{"compound": "KCoO2", "space_group": "P4/nmm", "method": "r2SCAN+U", "vibrational entropy (50 K) [J/(mol K)]": 6.4, "vibrational entropy (100 K) [J/(mol K)]": 24.8, "vibrational entropy (200 K) [J/(mol K)]": 63.2, "vibrational entropy (298 K) [J/(mol K)]": 93.6, "vibrational entropy (600 K) [J/(mol K)]": 156.0, "vibrational entropy (1000 K) [J/(mol K)]": 205.2}
{"compound": "BaMnSb2", "space_group": "I4/mmm", "method": "r2SCAN+rVV10", "energy above hull [meV/atom]": 10, "cohesive energy [eV/atom]": 3.63, "states at Fermi level [per eV per atom]": 0.13, "unenhanced Sommerfeld coefficient [mJ/(mol K²)]": 1.16, "density [g/cm³]": 5.96, "formation energy with spin-orbit coupling [eV/atom]": -0.815}